formula, symmetry, system, functional, remark, charge state with the lowest formation energy at every E_F in the gap [e]
zinc-blende gallium(III) arsenide, -, magnesium–tin complex (Mg_Ga–Sn_Ga), DFT-HSE06, shallow levels aren't counted, 0
diamond cubic silicon, -, boron–germanium complex (B_Si–Ge_Si), DFT-HSE06, shallow levels aren't counted, -1
diamond-cubic germanium, -, arsenic–sulfur complex (As_Ge–S_Ge), DFT-HSE06, shallow levels aren't counted, 1
wurtzite GaN, P63mc, Sc on Ga's site, DFT-HSE06, shallow levels aren't counted, 0